At the r2SCAN level, V3AlC (No. 221) shows a calculated density of 5.03 g/cm^3 and a cohesion energy of 5.39 eV atom⁻¹.

At the r2SCAN level, LuIr3 (No. 221) shows a calculated density of 19.65 g/cm^3, a cohesion energy of 6.97 eV atom⁻¹ and a DOS at EF of 1.11 per eV per atom.

At the PBE level, KRhS2 (No. 166) shows a calculated density of 4.21 g/cm^3, an energy relative to competing phases of -56 meV atom⁻¹ and a cohesion energy of 3.96 eV atom⁻¹.

According to r2SCAN, K4TeO5 (No. 79) has a calculated density of 3.38 g/cm^3, an energy relative to competing phases of -61 meV atom⁻¹ and a cohesion energy of 3.59 eV atom⁻¹.

According to r2SCAN, Cs2AgGaF6 (No. 225) has a calculated density of 5.45 g/cm^3, an energy relative to competing phases of -26 meV atom⁻¹ and a cohesion energy of 3.93 eV atom⁻¹.

At the r²SCAN+rVV10 level, ThSnI6 (No. 163) shows a calculated density of 5.32 g/cm^3, an energy relative to competing phases of 39 meV atom⁻¹ and a cohesion energy of 3.35 eV atom⁻¹.

According to r2SCAN, Ba3SrO4 (No. 194) has a calculated density of 4.93 g/cm^3 and a cohesion energy of 5.16 eV atom⁻¹.

At the PBE level, Ag2SeS4 (No. 5) shows a calculated density of 3.69 g/cm^3, an energy relative to competing phases of 79 meV atom⁻¹ and a cohesion energy of 2.80 eV atom⁻¹.

At the PBE level, ringwoodite (magnesium orthosilicate) shows a calculated density of 3.45 g/cm^3, an energy relative to competing phases of 75 meV atom⁻¹ and a cohesion energy of 5.60 eV atom⁻¹. Experiment gives it a density of 3.56 g/cm³ (ringwoodite, calculated (X-ray) density, Mg end-member).

According to r2SCAN, Zn2SnGeO6 (No. 146) has a calculated density of 6.54 g/cm^3, an energy relative to competing phases of 61 meV atom⁻¹ and a cohesion energy of 4.44 eV atom⁻¹.

At the PBE level, TiTaN2 (No. 194) shows a calculated density of 10.47 g/cm^3, a cohesion energy of 7.37 eV atom⁻¹ and a DOS at EF of 0.64 per eV per atom.

At the r²SCAN+rVV10 level, Ag4PbHgO4 (No. 5) shows a calculated density of 9.10 g/cm^3, an energy relative to competing phases of 64 meV atom⁻¹ and a cohesion energy of 3.21 eV atom⁻¹.